DFT results

Task: estimate the r2SCAN+rVV10 result for Zr5Sn3 (P63/mcm).
Answer: volume of the unit cell 361.0 Å³ and number of formula units Z 2